First-principles data

When La₃RhAuO in #11 is calculated with r²SCAN, the states at Fermi level with spin-orbit coupling is 0.56 per eV per atom.
When Zn2SnGeAs4 in I-4 is calculated with r2SCAN + spin-orbit coupling (remark: The undoped crystal's own electrons and holes change the coefficient by 10 μV/K or more up to 10¹⁸ per cm³ at 600 K and up to 10¹⁹ at 900 K, and the second set's often at heavier doping and lower temperature too. Those values, of which some even have their sign reversed, hang on the gap, and on giving electrons and holes the same relaxation time. r2SCAN usually makes a gap too narrow. HSE06 gives these bands a gap of 0.82 eV), the undoped Seebeck coefficient with scattering by density of states (300 K) is -591 μV/K, the undoped Seebeck coefficient with scattering by density of states (600 K) is -274 μV/K and the undoped Seebeck coefficient with scattering by density of states (900 K) is -180 μV/K.